DFT results

| formula | symmetry | system | theory | result |
|---|---|---|---|---|
| gallium(II) sulfide (GaS) | C2/m, No. 12 | 300 K | r2SCAN+rVV10 | median free path (heat carriers) 60 nm; median speed (heat carriers) 2.1 km/s; median lifetime (heat carriers) 26 ps |
| La$_2$CdIn$_5$ | I4/mmm, No. 139 | - | r2SCAN | interband ε2 (0.5 eV) 31; interband ε2 (0.75 eV) 34; interband ε2 (1 eV) 60; interband ε2 (1.25 eV) 59; interband ε2 (1.5 eV) 38; interband ε2 (2 eV) 19 |